Simulation summary

compound	symmetry	theory	result
PtNi2Ag3O6	C2/m	PET-OMat-S (machine-learned potential)	unit cell volume (Z = 2) 305.2 Å³
SrMn2O8	P-3m1	r²SCAN+D3(BJ)	unit cell volume (11 atoms) 167.5 Å³
BaFe2O4	Cc	r²SCAN+U	unit cell volume 475.7 Å³; number of formula units Z 4
Ta2Ni3Ge	P63/mmc	PBE	unit cell volume 161.0 Å³; number of formula units Z 2; volume per atom 13.42 Å³
YScIn2N4	P-42m	rSCAN	unit cell volume 126.5 Å³; number of atoms in the cell 8
Pb2SeTe	P2/m	r²SCAN	unit cell volume 385.5 Å³; number of formula units Z 3
InNbS2	P-6m2	PBEsol	unit cell volume (Z = 1) 76.48 Å³
Cs2PbCl4Br2	I4/mmm	PET-MAD-S 1.6 (machine-learned potential)	unit cell volume (Z = 2) 617.3 Å³